Computed values

orthorhombic AlY₆S₄ (Cmcm, no. 63) | DFT (r2SCAN) | energy above hull (E_hull): 0.0 meV per atom | crystal binding energy relative to isolated atoms: 5.41 eV atom⁻¹ | DOS at the Fermi level: 0.49 per eV per atom | Sommerfeld parameter γ from the bare DOS at EF: 12.6 mJ/(mol K²) | crystal density: 4.48 g/cm3